DFT results

With r2SCAN+rVV10, we obtain for C20H22F4O6S2 in C2 a ΔE_hull of 248 meV per atom, an E_coh of 4.71 eV/atom and a theoretical density of 1.60 g/cm3.
Calculations on RbLiBeF4 in P63 with r2SCAN yield a ΔE_hull of 0.0 meV per atom, an E_coh of 4.71 eV/atom and a theoretical density of 2.93 g/cm3.
With r2SCAN+rVV10, we obtain for InBeCl3 in C2/m a ΔE_hull of 0.0 meV per atom, an E_coh of 3.53 eV/atom and a theoretical density of 3.16 g/cm3.
Calculations on VNbBa2S6 in C2/m with r2SCAN yield a ΔE_hull of 34 meV per atom, an E_coh of 4.98 eV/atom and a theoretical density of 4.39 g/cm3.